Cs2LiPaSe4 [P2/m] by r²SCAN+rVV10 => unit cell volume (Z = 1) 250.5 Å³
wurtzite LiF [P63mc] by PET-OMat-S (machine-learned potential) => unit cell volume (4 atoms) 41.29 Å³, volume per atom 10.32 Å³
tetragonal LiTl₉Mn₃F₂₄ [P4/mmm, #123] by r²SCAN+U => conventional cell volume (Z = 1) 609.4 Å³, volume per atom 16.47 Å³
tetragonal Ca₂IrPd₃Si₄ [P-4m2, #115] by r2SCAN => cell volume V 171.2 Å³, number of formula units Z 1